HSE06 hybrid DFT run on RuAsSe in P21, under biaxial strain of +1% in the (001) plane finished: longest Se bond length in the first coordination shell = 2.565 Å, (001) out-of-plane strain = -0.481 %